DFT results

Formula, Symmetry, Theory, Result
GaLaZn3, I4mm, r2SCAN meta-GGA, unit cell volume (Z = 2) 194.1 Å³; volume per atom 19.41 Å³
TaNbO4, P21/c, RPBE, unit cell volume (12 atoms) 146.1 Å³
LaSeTeY, R3m, DFT-LDA, unit cell volume (hexagonal axes) 323.9 Å³; number of atoms in the cell 12; volume per atom 26.99 Å³
Y2NS, R-3m, r2SCAN meta-GGA, "unit cell volume (hexagonal axes, Z = 3) 212.6 Å³; volume per atom 17.72 Å³"